We ran DFT (r2SCAN) on LaNi₄B(0001) (P6/mmm) (LaNi₂-terminated, with 3 Ni beneath) and found that its E_vac − E_F is 3.41 eV.
When Cr₂N (dichromium nitride) (P-31m) is calculated with PBE0, the spin moment per Cr atom is 2.55 Bohr magnetons.
When BaMnO2I (Cmcm) is calculated with hybrid DFT (HSE06), the max. abs. magnetic moment per Mn atom (within atomic spheres) is 3.24 Bohr magnetons.
When ZnCr5N4 (Cmcm) is calculated with DFT (r2SCAN), the max. atomic moment is 2.36 Bohr magnetons, the net magnetization is 0.00 T, the Fermi-level spin polarization magnitude is 0.00 % and the E(lowest non-FM order) − E(FM) is -228 meV per magnetic atom.